DFT results

At the DFT-PBEsol level, orthorhombic Ta<sub>3</sub>Cr in Immm shows a lowest optical phonon at the zone centre (negative if imaginary) of 133.7 cm⁻¹.